{"formula": "Ba2IrN2", "sg": "I4/mmm, tetragonal", "xc": "r2SCAN", "unit cell volume [Å³]": 225.6, "number of atoms in the cell": 10, "volume per atom [Å³]": 22.56}
{"formula": "ZrPbPtS6", "sg": "P3m1, trigonal", "xc": "rVV10", "unit-cell volume (Z = 1) [Å³]": 200.8, "volume per atom [Å³]": 22.31}
{"formula": "HgZnO2", "sg": "R-3m, rhombohedral", "xc": "HSE06", "unit cell volume (hexagonal axes) [Å³]": 163.9, "number of formula units Z": 3}
{"formula": "MgPdBi", "sg": "F-43m, cubic", "xc": "r²SCAN+rVV10", "unit cell volume (Z = 4) [Å³]": 266.4}
{"formula": "KScTi2O6", "sg": "I-42m, tetragonal", "xc": "PBE", "unit cell volume [Å³]": 225.6, "number of atoms in the cell": 20}
{"formula": "MoSnO4", "sg": "P213, cubic", "xc": "PET-OMat-S (machine-learned potential)", "unit cell volume (24 atoms) [Å³]": 434.7, "volume per atom [Å³]": 18.11}
{"formula": "Ca3Ir3Si8", "sg": "F-43m, cubic", "xc": "r2SCAN", "volume of the conventional unit cell [Å³]": 1973, "number of atoms in the cell": 112}
{"formula": "MgZn2-type KNa2", "xc": "r2SCAN", "unit-cell volume (12 atoms) [Å³]": 592.6}
{"formula": "Pt8Al", "sg": "I4/mmm, tetragonal", "xc": "OFR2", "volume of the unit cell [Å³]": 267.8, "number of atoms in the cell": 18}
{"formula": "EuSi2", "sg": "P-3m1", "xc": "r2SCAN", "conventional cell volume (3 atoms) [Å³]": 62.91, "volume per atom [Å³]": 20.97}
{"formula": "ScHfAg", "sg": "P21/m, monoclinic", "xc": "HSEsol", "unit cell volume (6 atoms) [Å³]": 122.2}
{"formula": "MoCu2Ag", "sg": "P4/mmm, tetragonal", "xc": "PBEsol", "unit cell volume [Å³]": 54.66, "number of formula units Z": 1}
{"formula": "Na7Re2N7", "sg": "P-1", "xc": "r2SCAN", "unit cell volume (16 atoms) [Å³]": 284.0}
{"formula": "Mg2SbCl", "sg": "R3m, rhombohedral", "xc": "PBE+D3(BJ)", "volume of the conventional unit cell (hexagonal axes) [Å³]": 298.3, "number of formula units Z": 3}
{"formula": "Au (gold)", "xc": "PBE", "unit cell volume [Å³]": 72.64, "number of atoms in the cell": 4, "volume per atom [Å³]": 18.16}
{"formula": "TiP (titanium(III) phosphide)", "sg": "P63/mmc, hexagonal", "xc": "PBE", "cell volume (8 atoms) [Å³]": 124.0}
{"formula": "CoAl2TeO8", "sg": "Cmmm, orthorhombic", "xc": "PBEsol", "unit cell volume [Å³]": 227.5, "number of formula units Z": 2}
{"formula": "Ca2WTeO8", "sg": "P2/c, monoclinic", "xc": "r2SCAN", "unit cell volume [Å³]": 313.4, "number of atoms in the cell": 24}
{"formula": "Bi2Te2ICl", "sg": "P3m1, trigonal", "xc": "HSE06+D3", "volume of the conventional unit cell [Å³]": 436.2, "number of formula units Z": 2}
{"formula": "HfTiMoPd", "sg": "P4mm, tetragonal", "xc": "PBEsol", "volume of the conventional unit cell [Å³]": 65.87, "number of atoms in the cell": 4}
{"formula": "IrIn2O6", "sg": "Pnnm", "xc": "r²SCAN+D3(BJ)-ATM", "unit cell volume (Z = 2) [Å³]": 234.8}
{"formula": "MgZn4Fe4Rh3O16", "sg": "C2/m, monoclinic", "xc": "HSE06", "unit cell volume [Å³]": 601.4, "number of formula units Z": 2, "volume per atom [Å³]": 10.74}
{"formula": "Lu2MoO5", "sg": "C2/m, monoclinic", "xc": "r2SCAN", "volume of the conventional unit cell [Å³]": 811.5, "number of formula units Z": 8}
{"formula": "MgInBr3", "sg": "R-3, rhombohedral", "xc": "r²SCAN+rVV10", "unit cell volume (hexagonal axes) [Å³]": 945.3, "number of atoms in the cell": 30}
{"formula": "Cu2Zn2Al4Te9", "sg": "C2, monoclinic", "xc": "r²SCAN+rVV10", "cell volume (Z = 2) [Å³]": 972.4}
{"formula": "CaNi2As2", "sg": "P-3m1, trigonal", "xc": "r²SCAN+SOC", "conventional cell volume [Å³]": 89.33, "number of atoms in the cell": 5}
{"formula": "Ba2ZnO2Br2", "sg": "C2/m, monoclinic", "xc": "MACE-MPA-0 (machine-learned potential)", "unit cell volume (14 atoms) [Å³]": 365.2}
{"formula": "Y2PTe", "sg": "P63/mmc, hexagonal", "xc": "r2SCAN", "volume of the conventional unit cell [Å³]": 208.0, "number of atoms in the cell": 8}
{"formula": "In2GaAs3", "sg": "I-4m2, tetragonal", "xc": "MACE-MPA-0 (machine-learned potential)", "unit cell volume [Å³]": 333.2, "number of formula units Z": 2, "volume per atom [Å³]": 27.77}
{"formula": "Sr3Sb2O", "sg": "Pbam, orthorhombic", "xc": "r²SCAN+rVV10", "cell volume V [Å³]": 693.8, "number of formula units Z": 4, "volume per atom [Å³]": 28.91}
{"formula": "Ga7As3PSb3", "sg": "P1, triclinic", "xc": "PBE", "unit cell volume [Å³]": 360.6, "number of atoms in the cell": 14}
{"formula": "InPaF6", "sg": "Cmme", "xc": "r2SCAN", "unit cell volume (32 atoms) [Å³]": 568.0}